{"formula": "Pb₃Hg₃S₂Se₄", "sg": "Cm", "xc": "SevenNet-l3i5 (machine-learned potential)", "cell volume [Å³]": 791.4, "number of formula units Z": 2}
{"formula": "Sr₂Mn₂O₅", "sg": "Pbam", "xc": "CHGNet 0.3.0 (machine-learned potential)", "remark": "not the ground state", "unit cell volume [Å³]": 239.8, "number of atoms in the cell": 18}
{"formula": "anatase-type SnO₂", "sg": "I4₁/amd", "xc": "r²SCAN", "cell volume (Z = 4) [Å³]": 163.2, "volume per atom [Å³]": 13.60}
{"formula": "HfNi2Si2", "sg": "I4/mmm", "xc": "r²SCAN", "unit cell volume (Z = 2) [Å³]": 133.5}
{"formula": "RuPdNi2Ge4", "sg": "Pm", "xc": "r²SCAN", "unit cell volume (8 atoms) [Å³]": 115.5}
{"formula": "C10H19Cl2N5O2", "sg": "P21", "xc": "r²SCAN+rVV10", "cell volume [Å³]": 725.0, "number of atoms in the cell": 76, "volume per atom [Å³]": 9.540}
{"formula": "fluorite-type PtGa2", "sg": "Fm-3m", "xc": "GGA-PBE", "unit cell volume (Z = 4) [Å³]": 216.7}
{"formula": "Ge₃CSi₁₆", "sg": "P1", "xc": "GGA-PBE", "conventional cell volume (20 atoms) [Å³]": 393.2}
{"formula": "Cu₂HgSnS₄", "sg": "I4̄2m", "xc": "r²SCAN+rVV10", "cell volume [Å³]": 336.5, "number of formula units Z": 2}
{"formula": "La₂TaNb₃Co₄", "sg": "C222", "xc": "r²SCAN", "cell volume [Å³]": 375.4, "number of formula units Z": 2}
{"formula": "Ba₃SnTi₂O₉", "sg": "Amm2", "xc": "GGA-PBEsol", "unit-cell volume (Z = 2) [Å³]": 396.5}
{"formula": "RbCrH₂O", "sg": "Ama2", "xc": "HSE06", "unit cell volume [Å³]": 309.4, "number of formula units Z": 4}
{"formula": "TiCr₂RuC₂", "sg": "P6₃/mmc", "xc": "HSE06", "remark": "doubtful: the cells may be in different spin or electronic states, so their differences needn't come from the stated change", "volume of the conventional unit cell [Å³]": 122.1, "number of formula units Z": 2}
{"formula": "BaCu₂Te₂", "sg": "I4/mmm", "xc": "TM", "conventional cell volume [Å³]": 247.2, "number of formula units Z": 2, "volume per atom [Å³]": 24.72}
{"formula": "TaMoB", "sg": "Cmcm", "xc": "r²SCAN", "cell volume (12 atoms) [Å³]": 153.2}
{"formula": "Am₂TaVO₆", "sg": "P2₁/c", "xc": "r²SCAN+U", "unit cell volume (Z = 2) [Å³]": 253.8}
{"formula": "Sr3In2Ge", "sg": "Pnma", "xc": "r²SCAN", "unit cell volume (24 atoms) [Å³]": 878.6}
{"formula": "LiPb", "sg": "P4/mmm", "xc": "LDA", "volume of the conventional unit cell [Å³]": 41.51, "number of atoms in the cell": 2}
{"formula": "ordered Ta₁.₅Nb₀.₅S₅", "sg": "Pmm2", "xc": "GGA-PBE", "unit cell volume [Å³]": 320.1, "number of atoms in the cell": 14}
{"formula": "MoSi2-type Ti₂Pd", "xc": "EAM (force field)", "unit cell volume [Å³]": 103.0, "number of atoms in the cell": 6}
{"formula": "InAl₂As₂Sb", "sg": "I4̄m2", "xc": "SevenNet-l3i5 (machine-learned potential)", "unit cell volume (12 atoms) [Å³]": 335.3}
{"formula": "Sc₃RhIn₂", "sg": "P4/mmm", "xc": "HISS", "cell volume V (6 atoms) [Å³]": 122.5}
{"formula": "TaNbSi", "sg": "P3m1", "xc": "LDA", "unit cell volume (Z = 1) [Å³]": 50.74}
{"formula": "Hg₃Cd₂SeTe₄", "sg": "Cm", "xc": "PET-OMat-S (machine-learned potential)", "conventional cell volume [Å³]": 707.5, "number of atoms in the cell": 20, "volume per atom [Å³]": 35.37}